We ran r2SCAN on Ti₇Si₄N₁₃ in R3̄m and found that its magnetic moment per formula unit is 0.00 μB.

When the strontium cadmium vanadium oxide Sr₃CdV₄O₁₂ in P4/mmm is calculated with PBE+U, the magnetic moment is 0.00 μB per formula unit.